Calculated properties

FeCu₂I₄ [I-42m] by MACE-MPA-0 (machine-learned potential) => unit-cell volume 459.3 Å³, number of atoms in the cell 14
Au₂RbCs [P4/mmm] by r2SCAN => unit-cell volume 146.8 Å³, number of formula units Z 1
beta-Ga₂O₃ [C2/m] by rVV10 => unit-cell volume 222.0 Å³, number of atoms in the cell 20
Ga₃NPAs [P3m1] by PET-OMAD-S (machine-learned potential) => unit-cell volume 107.0 Å³, number of formula units Z 1, volume per atom 17.83 Å³
CoSF [P2/m] by r2SCAN => unit-cell volume (6 atoms) 80.52 Å³
InMgY₆ [P4/mmm] by r2SCAN => unit-cell volume (8 atoms) 239.2 Å³
NbSc₂LiO₆ [R3] by r2SCAN => unit-cell volume (hexagonal axes, 30 atoms) 346.1 Å³, volume per atom 11.54 Å³
Bi₃LiS₅ [C2/m] by r2SCAN => unit-cell volume (36 atoms) 878.8 Å³, volume per atom 24.41 Å³
PtPdP₄ [P2₁/c] by r²SCAN+rVV10 => unit-cell volume (12 atoms) 200.4 Å³
Ni4BC [I422] by BEEF-vdW => unit-cell volume 105.8 Å³, number of atoms in the cell 12
Ru₅FeTi₂B₂ [P4/mbm] by r2SCAN => unit-cell volume (20 atoms) 246.4 Å³, volume per atom 12.32 Å³
ZnMgSi₂Sb₄ [I-4] by r2SCAN => unit-cell volume 461.8 Å³, number of formula units Z 2, volume per atom 28.86 Å³
NpAc₂Cs₃S₆ [C2/m] by r²SCAN+rVV10 => unit-cell volume 797.3 Å³, number of formula units Z 2
Al₆Zn₃SiP₄Se₈ [I-42m] by r2SCAN => unit-cell volume (44 atoms) 983.4 Å³
3R-ZrCl₂ by PBE0 => unit-cell volume (hexagonal axes) 221.6 Å³, number of formula units Z 3
Hf₂MgLi₂N₄ [R-3m] by r²SCANh => unit-cell volume (hexagonal axes, Z = 3) 281.6 Å³